Simulation summary

Calculations on boron nitride in P6$_{3}$/mmc, hexagonal with DFT-PBE yield a unit-cell volume (4 atoms) of 21.89 Å³.

With DFT-PBEsol, we obtain for KVSe$_{2}$ in C2/c, monoclinic a conventional cell volume of 433.8 Å³ and a number of formula units Z of 4.

With DFT-HSE06, we obtain for ScPd$_{2}$Cu in P4/mmm, tetragonal a unit cell volume of 60.51 Å³, a number of formula units Z of 1 and a volume per atom of 15.13 Å³.

With r²SCAN+rVV10, we obtain for Zr$_{2}$PtSb$_{4}$ in P2$_{1}$/m, monoclinic a cell volume V of 636.4 Å³ and a number of atoms in the cell of 28.

Calculations on FePtPdCu in I$\bar{4}$m2, tetragonal with MACE-MPA-0 (machine-learned potential) yield a cell volume (Z = 2) of 111.1 Å³.

With DFT-PBEsol, we obtain for La2Ru4ZnSi3 in P-4m2 a volume of the conventional unit cell (10 atoms) of 173.6 Å³.

With DFT-PBEsol, we obtain for Cr$_{5}$Ge$_{3}$ in I4/mcm, tetragonal a unit-cell volume of 392.9 Å³, a number of formula units Z of 4 and a volume per atom of 12.28 Å³.

Calculations on Mg2MnBr6 in P-31m with rVV10 yield a volume of the unit cell of 241.8 Å³ and a number of atoms in the cell of 9.

Calculations on D022 vanadium trialuminide with PET-OMAD-S (machine-learned potential) yield a volume of the conventional unit cell of 115.1 Å³ and a number of atoms in the cell of 8.

With DFT-PBE, we obtain for hcp gold a unit cell volume of 35.76 Å³, a number of atoms in the cell of 2 and a volume per atom of 17.88 Å³.

Calculations on BeZn$_{2}$ in I4/mmm, tetragonal with LAK yield a conventional cell volume (6 atoms) of 76.63 Å³ and a volume per atom of 12.77 Å³.

With PBE0-1/3, we obtain for MgIn2SeSTe2 in P1 a cell volume V (Z = 1) of 220.6 Å³.

Calculations on boron arsenide in P$\bar{6}$m2, hexagonal with DFT-HSE06 yield a unit cell volume of 55.04 Å³ and a number of atoms in the cell of 4.

Calculations on K$_{2}$Zn$_{3}$Se$_{4}$ in Ibam, orthorhombic with DFT-HSE06 yield a unit cell volume of 951.1 Å³, a number of atoms in the cell of 36 and a volume per atom of 26.42 Å³.

Calculations on Mg$_{4}$N$_{2}$BrI in R$\bar{3}$m, rhombohedral with TM yield a unit-cell volume (hexagonal axes) of 387.0 Å³, a number of formula units Z of 3 and a volume per atom of 16.13 Å³.

With DFT-HSE06, we obtain for BaTiPb$_{2}$O$_{6}$ in P4mm, tetragonal a cell volume (Z = 1) of 146.8 Å³ and a volume per atom of 14.68 Å³.

With DFT-r2SCAN, we obtain for Zr$_{6}$Fe$_{7}$ in R$\bar{3}$m, rhombohedral a volume of the unit cell (hexagonal axes, Z = 3) of 639.6 Å³ and a volume per atom of 16.40 Å³.

With DFT-PBE, we obtain for RhPtPb4 in I422 a unit cell volume of 284.6 Å³, a number of formula units Z of 2 and a volume per atom of 23.71 Å³.

With r²SCAN+rVV10, we obtain for Mn$_{2}$ZrWO$_{8}$ in Cmmm, orthorhombic (remark: not the ground state) a unit cell volume (Z = 2) of 272.6 Å³.

With DFT-PBEsol, we obtain for Al4Co in Cmmm a cell volume of 146.3 Å³, a number of atoms in the cell of 10 and a volume per atom of 14.63 Å³.

Calculations on Ta2Sn3S7Se3 in Cm with r²SCAN+D3(BJ) yield a unit cell volume (30 atoms) of 714.2 Å³.

Calculations on MgSnO2 in Pmm2 with SevenNet-l3i5+D3(BJ) (machine-learned potential) yield a volume of the conventional unit cell (Z = 4) of 263.6 Å³.

Calculations on Co$_{2}$ZrSi$_{2}$ in I4/mmm, tetragonal with DFT-PBEsol yield a conventional cell volume of 131.3 Å³, a number of atoms in the cell of 10 and a volume per atom of 13.13 Å³.

Calculations on ScHfRhZn in P4mm, tetragonal with DFT (LDA) yield a conventional cell volume (4 atoms) of 65.80 Å³ and a volume per atom of 16.45 Å³.

Calculations on MgFeGe in Pnma, orthorhombic with DFT-PBE yield a conventional cell volume of 188.0 Å³ and a number of formula units Z of 4.

With DFT-r2SCAN, we obtain for CsCl-type VFe a unit-cell volume of 25.28 Å³ and a number of formula units Z of 1.

Calculations on Rb$_{2}$Sc$_{2}$Bi$_{2}$Te in I4/mmm, tetragonal with DFT-r2SCAN yield a unit cell volume of 542.1 Å³, a number of formula units Z of 2 and a volume per atom of 38.72 Å³.

Calculations on ZrPt3Ge4 in Pm with DFT-r2SCAN yield a unit cell volume (8 atoms) of 141.3 Å³ and a volume per atom of 17.66 Å³.

Calculations on AsTeSe$_{3}$ in P2$_{1}$/m, monoclinic with r²SCAN+rVV10 yield a volume of the conventional unit cell (10 atoms) of 271.1 Å³ and a volume per atom of 27.11 Å³.

Calculations on Ti5O8 in Cm with DFT-r2SCAN yield a cell volume (26 atoms) of 280.3 Å³.

With PET-OMat-S (machine-learned potential), we obtain for PrYAl$_{4}$ in F$\bar{4}$3m, cubic a unit-cell volume of 509.5 Å³ and a number of atoms in the cell of 24.

Calculations on spinel CuInSnS$_{4}$ in Imma, orthorhombic with DFT-r2SCAN yield a cell volume of 582.7 Å³ and a number of atoms in the cell of 28.